At the DFT (PBEsol) level, cubic MgHfRuCu in F-43m, cubic shows an incompressibility of 143 GPa. According to HSE06+D3, rhombohedral PbSn11S24 in R-3, rhombohedral has a magnetic moment of 0.00 μ_B/atom. At the r2SCAN with HSE06's shift level, amorphous B60La22Zr18 oxide (remark: a learned potential made the glass) shows a theoretical Tauc optical gap of 5.894 eV and an index of refraction (n) for 633 nm light of 1.818. According to DFT (PBEsol), tetragonal Ta7Pt in I4/mmm, tetragonal ([100] axis strained by -1.5%, remaining dimensions unchanged) has a wavenumber of the lowest-lying optical phonon at the Brillouin zone centre (negative if imaginary) of 106.5 1/cm. According to r2SCAN+rVV10, triclinic FrTaSiS5 in P-1, triclinic has a convex hull distance ΔE_hull of 0.0 meV/atom, a density of 4.71 g cm⁻³ and an E_form (SOC) of -1.149 eV/atom. At the r2SCAN meta-GGA level, the neutral zinc vacancy (VZn) (site 2 of 2) in trigonal MgCdZn6O8 in P3m1, trigonal (32-atom cell, μi = μi(pure element)) shows an E_form of 6.17 eV. According to r2SCAN meta-GGA, monoclinic Ti5N2(100) in C2/c, monoclinic has a surface energy γ of 2.35 J/m2. According to r2SCAN+rVV10 with HSE06 band edges, antisite selenium on the tellurium sublattice (SeTe) in monoclinic AgInTeSe in Cc, monoclinic (in the growth regime where the defect forms most readily) has a defect formation energy with EF halfway between the VBM and CBM of 0.05 eV.